DFT results

tetragonal Pb5SSeTe3 (I4mm, no. 107); DFT-PBE; volume of the conventional unit cell (20 atoms) 658.1 Å³
spinel Sn2SiN4; DFT-r2SCAN; volume of the conventional unit cell (Z = 8) 637.5 Å³; volume per atom 11.38 Å³
hexagonal magnesium carbide MgC2 (P6/mmm, no. 191); DFT-r2SCAN; volume of the conventional unit cell 46.71 Å³; number of atoms in the cell 3; volume per atom 15.57 Å³
orthorhombic hafnium platinum silicide HfPtSi (Pnma, no. 62); DFT-PBEsol; volume of the conventional unit cell 189.0 Å³; number of formula units Z 4
orthorhombic yttrium iron carbide YFeC2 (Amm2, no. 38); DFT-r2SCAN (remark: doubtful); volume of the conventional unit cell (Z = 2) 98.39 Å³
RbBa2P5O15 (Pc); revTPSS; volume of the conventional unit cell 714.4 Å³; number of atoms in the cell 46
triclinic sodium lithium molybdenum oxide NaLi3MoO5 (P-1, no. 2); DFT-r2SCAN; volume of the conventional unit cell 194.8 Å³; number of formula units Z 2
hexagonal Co2Cu2InAl intermetallic (P-6m2, no. 187); PET-OMat-S (machine-learned potential); volume of the conventional unit cell 80.81 Å³; number of atoms in the cell 6
orthorhombic rubidium magnesium gold telluride RbMgAuTe2 (Cmme, no. 67); AM05; volume of the conventional unit cell (Z = 4) 685.4 Å³; volume per atom 34.27 Å³
Pb3ZnSSe3 (Amm2); MS1; volume of the conventional unit cell (Z = 2) 450.7 Å³
rhombohedral Zn2Mg2STe3 (R3m, no. 160); PET-OMat-S (machine-learned potential); volume of the conventional unit cell (hexagonal axes) 705.9 Å³; number of atoms in the cell 24
monoclinic lithium vanadium oxide LiVO3 (C2/c, no. 15); DFT-r2SCAN; volume of the conventional unit cell (40 atoms) 403.6 Å³
tetragonal ruthenium platinum nickel silicide RuPt2Ni2Si5 (P4mm, no. 99); DFT-PBEsol; volume of the conventional unit cell 125.6 Å³; number of formula units Z 1
monoclinic W2Mo5 intermetallic (C2/m, no. 12); EAM (force field); volume of the conventional unit cell 220.8 Å³; number of formula units Z 2; volume per atom 15.77 Å³
hexagonal zirconium molybdenum sulfide ZrMoS4 (P-6m2, no. 187); GFN1-xTB (tight binding) (remark: doubtful: it relaxed to a cell whose proportions differ from the given one's by over 8%); volume of the conventional unit cell (Z = 1) 116.8 Å³
La2Pt2InPbGe2 (Immm); DFT-r2SCAN; volume of the conventional unit cell (32 atoms) 749.1 Å³; volume per atom 23.41 Å³
rhombohedral CoNi2Pd3 intermetallic (R32, no. 155); SevenNet-0 (machine-learned potential); volume of the conventional unit cell (hexagonal axes) 241.2 Å³; number of formula units Z 3
Rh3Co2 (Cmmm); DFT-r2SCAN (remark: doubtful); volume of the conventional unit cell 129.1 Å³; number of atoms in the cell 10
cubic Pb8Pd8CoZr8Li (F-43m, no. 216); DFT-r2SCAN; volume of the conventional unit cell (104 atoms) 2182 Å³; volume per atom 20.98 Å³
trigonal cadmium tin fluoride CdSnF6 (P312, no. 149); r²SCAN+D3(BJ); volume of the conventional unit cell 114.9 Å³; number of atoms in the cell 8
monoclinic Ta2AsPO10 (C2, no. 5); DFT-PBE; volume of the conventional unit cell (28 atoms) 379.9 Å³
tetragonal manganese nickel arsenide MnNiAs (P4/nmm, no. 129); DFT-r2SCAN; volume of the conventional unit cell 83.70 Å³; number of atoms in the cell 6
rhombohedral InMgS2Br (R-3m, no. 166); optB86b-vdW; volume of the conventional unit cell (hexagonal axes, Z = 6) 683.1 Å³; volume per atom 22.77 Å³
monoclinic zirconium tantalum tungsten carbide ZrTa2WC4 (C2/m, no. 12); DFT-PBEsol; volume of the conventional unit cell 177.8 Å³; number of formula units Z 2